Computed values

Ac1 Al1 O6 Pu1 (#149) by r2SCAN → cell volume V 130.1 Å³, number of atoms in the cell 9
La8 O48 P1 Sb7 Ti8 (#149) by HSE06 → cell volume V 958.3 Å³, number of atoms in the cell 72
Ag2 In1 Ni1 (#156) by RPBE → cell volume V (Z = 1) 73.23 Å³
S15 Tm11 (#12) by r2SCAN → cell volume V 1206 Å³, number of formula units Z 2
N1 O2 Pb1 Sb1 (#46) by revPBE0 → cell volume V (20 atoms) 269.1 Å³
B1 Os3 (#167) by r2SCAN → cell volume V (hexagonal axes) 301.4 Å³, number of atoms in the cell 24
C1 N1 Nb2 (#123) by PBE → cell volume V (4 atoms) 44.07 Å³
Co3 K1 Se3 (#71) by r2SCAN → cell volume V (Z = 4) 618.8 Å³
Hf1 P2 Pd2 (#164) by LAK → cell volume V (5 atoms) 84.86 Å³
rutile TiO2 (P42/mnm) by PET-OMat-S (machine-learned potential) → cell volume V 64.21 Å³, number of atoms in the cell 6
La3 Zn2 (#139) by r2SCAN → cell volume V (10 atoms) 286.4 Å³
Mg1 Nb2 O4 (#58) by r2SCAN → cell volume V 156.1 Å³, number of atoms in the cell 14, volume per atom 11.15 Å³
ZrTiGe2Si2 (F222) by r2SCAN → cell volume V 388.6 Å³, number of atoms in the cell 24
Co2 Fe5 Mn1 Ni2 (#123) by PBEsol → cell volume V 109.4 Å³, number of atoms in the cell 10
KInAu2I4 (I222) by HSE06 → cell volume V 662.0 Å³, number of formula units Z 2
Pd1 Pt2 Se5 Te1 (#8) by HSE06+D3(BJ) → cell volume V (Z = 2) 354.0 Å³
double perovskite lanthanum magnesium titanate by HSE06 → cell volume V (Z = 2) 243.0 Å³
Al15 O32 Pd1 Zn8 (#12) by r²SCANh → cell volume V 1061 Å³, number of atoms in the cell 112
C6 Hf8 Nb1 (#12) by PBEsol → cell volume V 429.3 Å³, number of atoms in the cell 30
Ba1 Hf1 O6 Sr1 Ti1 (#216) by PBE → cell volume V 540.3 Å³, number of formula units Z 4, volume per atom 13.51 Å³
BiGaO3 (Pm-3m) by PBEsol → cell volume V 57.18 Å³, number of atoms in the cell 5, volume per atom 11.44 Å³
B1 In2 Sb3 (#156) by r²SCAN+SOC → cell volume V 353.2 Å³, number of atoms in the cell 12, volume per atom 29.43 Å³
ordered Hf0.25Zr0.5Ti0.25N (#25) by PBEsol → cell volume V (8 atoms) 89.03 Å³
AlCrF6 (Fm-3m) by PBE → cell volume V (32 atoms) 419.2 Å³
Lu1 Mg2 O6 W1 (#146) by r2SCAN → cell volume V (hexagonal axes) 338.5 Å³, number of formula units Z 3, volume per atom 11.28 Å³
bismuth niobate (BiNbO4) (#36) by r²SCAN+rVV10 → cell volume V 325.9 Å³, number of atoms in the cell 24
Al1 P1 S2 Se1 (#12) by PET-OMAD-S+D3(BJ) (machine-learned potential) → cell volume V (Z = 4) 431.0 Å³
AuCu3V4O12 (R-3) by PBE+U → cell volume V (hexagonal axes) 607.2 Å³, number of formula units Z 3, volume per atom 10.12 Å³
Co1 Ge2 Pt1 (#4) by PBEsol → cell volume V 114.4 Å³, number of formula units Z 2
MgAl2S4 (Pnma) by r2SCAN → cell volume V (28 atoms) 537.9 Å³
AuCu3-type ScIn3 (#221) by PET-OMAD-S (machine-learned potential) → cell volume V 87.97 Å³, number of atoms in the cell 4
Bi1 O2 Tl1 (#51) by r²SCAN+rVV10 → cell volume V (8 atoms) 160.0 Å³